| compound | symmetry | case | functional | remark | work function [eV] |
|---|---|---|---|---|---|
| hexagonal HoPtIn(0001) slab | P-62m | outermost layer Ho3Pt, subsurface Pt2In3 | DFT-r2SCAN | - | 3.12 |
| orthorhombic EuNiSi2(010) slab | Cmcm | outermost layer a half-occupied layer of Eu, subsurface Ni | DFT-r2SCAN | - | 2.08 |
| orthorhombic Ba5Ca(010) slab | Amm2 | 8.5 Å thick film | DFT-HSE06 | doubtful: the cells may differ in a second way, such as a distortion that only some of them made, so their differences needn't come from the stated change | 2.37 |
| trigonal Li2InTe2(01-12) slab | P-3m1 | - | DFT-r2SCAN | - | 4.53 |
| orthorhombic scandium digermanide(021) slab | Cmcm | outermost layer Ge, subsurface Ge and Sc | DFT-r2SCAN | - | 4.70 |
| monoclinic La2Ta2C3(001) slab | C2/m | - | DFT-r2SCAN | - | 2.60 |
| tetragonal TaNiPt2(213) slab | I4/mmm | non-spin-polarized | DFT-r2SCAN | - | 4.88 |
| rhombohedral Cr5Al8(10-11) slab | R3m | outermost layer Al, subsurface 2 Cr | DFT-r2SCAN | - | 4.34 |
| rhombohedral MgIn2N2(10-11) slab | R-3m | outermost layer In, subsurface N | DFT-r2SCAN | - | 4.44 |
| rhombohedral BaMgAgGa(11-20) slab | R3m | 4.7 Å thick film | DFT-HSE06 | - | 3.00 |
| K8Na3Tl13 | R-3m | (0001) surface, ending in 3 Tl over K | DFT-r2SCAN | - | 2.89 |
| Sr3Au4Si4 | Immm | (010) surface, ending in Sr3Au4Si4 over Sr3Au4Si4 | DFT-r2SCAN | - | 3.84 |
| rhombohedral Ba6Ga5O(10-14) slab | R-3c | outermost layer Ba, subsurface 2 Ga | DFT-r2SCAN | - | 2.15 |
| cubic FeIr2Be(331) slab | Fm-3m | - | DFT-r2SCAN | - | 4.96 |
| rhombohedral molybdenum(III) oxide(10-17) slab | R-3c | - | DFT-r2SCAN | - | 4.85 |
| monoclinic La2Pt4B(10-1) slab | P2_1/m | - | DFT-PBEsol | - | 2.47 |